When Ag3Cu2Sc3 (No. 189) is calculated with DFT-r2SCAN, the imaginary dielectric function ε_2 (interband only) at 3 eV is 7.4 and the imaginary dielectric function ε_2 (interband only) at 5 eV is 7.0.

When holes in V3BiO9 (No. 20) is calculated with r2SCAN with spin–orbit coupling, the Seebeck coefficient S at T = 900 K and doping concentration 1e+18 cm⁻³ is 792 μV K⁻¹, the Seebeck coefficient S at T = 900 K and doping concentration 1e+19 cm⁻³ is 593 μV K⁻¹, the Seebeck coefficient S at T = 900 K and doping concentration 1e+20 cm⁻³ is 394 μV K⁻¹ and the Seebeck coefficient S at T = 900 K and doping concentration 1e+21 cm⁻³ is 193 μV K⁻¹.

When O vacancy in RbZr2(PO4)3 (R-3c) (site 36f at 0.03 0.2 0.9) is calculated with DFT-HSE06, the (+2/0) charge transition level above the VBM is 3.08 eV, the (+2/0) charge transition level below the CBM is 3.25 eV, the (0/-1) charge transition level above the VBM is 5.65 eV and the (0/-1) charge transition level below the CBM is 0.67 eV.

We ran DFT-r2SCAN on Pt2RhFe2 (No. 12) and found that its ρλ product along the least favorable axis is 13.4 ×10⁻¹⁶ Ω m² and its current spin polarization is 48 %.

When epsilon-VO5P (No. 9) (300 K) is calculated with DFT-r2SCAN, the median speed of heat-carrying phonons along the lowest-κ direction is 2.0 km s⁻¹ and the κ-weighted median phonon lifetime for transport along the least conductive direction is 4.4 ps.

We ran DFT-r2SCAN on La2CuZn4Al3 (P-4m2) and found that its average La Bader charge is 1.44 e, its average Cu Bader charge is -0.45 e, its average Zn Bader charge is -1.08 e and its average Al Bader charge is 0.63 e.

When PdY2GeSi (No. 12) is calculated with DFT-r2SCAN, the magnetization is 0.065 T and the spin polarization of the density of states at the Fermi level is 25 %.

When Ga7P2As2Sb3 (R3m) is calculated with MACE-MPA-0 (machine-learned potential), the single-crystal elastic constant C44 is 26.08 GPa, the Voigt-Reuss-Hill Poisson ratio ν_VRH is 0.281, the estimated Vickers hardness (empirical correlation) is 4.278 GPa, the longitudinal wave velocity of the polycrystalline aggregate is 4.326 km s⁻¹, the transverse elastic wave velocity in the polycrystal is 2.386 km s⁻¹ and the Debye temperature Θ_D from the average sound velocity is 269.4 K.

We ran r2SCAN+rVV10 on chalcopyrite AlLiTe2 and found that its electric field gradient V_zz at Li is 0.051 ×10²¹ V/m², its (V_xx − V_yy)/V_zz at the Li site is 0.00, its absolute value of the nuclear quadrupole coupling constant of lithium is 0.049 MHz, its frequency of the uppermost Li NQR line is 0.024 MHz, its electric field gradient V_zz at Al is 0.123 ×10²¹ V/m² and its (V_xx − V_yy)/V_zz at the Al site is 0.00.

We ran r2SCAN+SOC on AlY3N (110) (No. 63) (13.6 Å thick film) (remark: doubtful: it includes the strain energy of another functional's geometry) and found that its surface energy per unit area is 1.2 J/m^2.

We ran DFT-r2SCAN on Mo4Gd2O15 (No. 2) and found that its energy above the convex hull is 0.0 meV/atom, its cohesive energy per atom is 6.07 eV/atom and its mass density is 4.88 g/cm3.

When interstitial Cu in P4ON6 (Pnnm) (in equilibrium with the phases into which the crystal would decompose) is calculated with r2SCAN with HSE06 band edges (remark: further charges may be stable), the defect formation energy E^f for a mid-gap Fermi level is 2.95 eV.

We ran r2SCAN+D3(BJ) on a sheet of AgSb2F12 (P-1) (2 layers) and found that its workfunction is 9.9 eV.

We ran r2SCAN+rVV10 with HSE06 band edges on Nb (110)/LiF (100) (remark: this method failed a lab check: a barrier's change between two metals on one substrate) and found that its n-type SBH is 4.91 eV and its p-type SBH is 6.94 eV.

When CoNb2C2 (No. 139) is calculated with DFT-r2SCAN (remark: the magnetic order is undecided), the magnetization M is 0.0 μB per atom.

When ClO3F (No. 160) is calculated with r2SCAN+rVV10, the formation energy from the elements is -0.2 eV/atom.